First-principles data

CrRh6Pt (P4/mmm) / DFT-r2SCAN / DOS at EF with SOC 0.97 per eV per atom / cohesive energy Ec including the spin-orbit interaction 5.12 eV/atom
LuMg2 (Cmcm), compare: structure / DFT-PBEsol / band gap calculated with the PBEsol functional 0.00 eV
Ni2SiTe4 (Pnma) / a learned potential, on a structure that the potential relaxed and DFT didn't / mean atomic volume of the structure optimised with a machine-learned potential and not with DFT 23.27 Å^3/atom / formation energy from a machine-learning potential on its own relaxed structure without DFT relaxation -0.118 eV/atom / MLIP energy above competing phases (MLIP-relaxed structure, no DFT relaxation) 155 meV per atom
Co6Ge2Si (Amm2) / DFT-r2SCAN (remark: the magnetic order is undecided) / magnetic moment per atom 0.00 Bohr magnetons per atom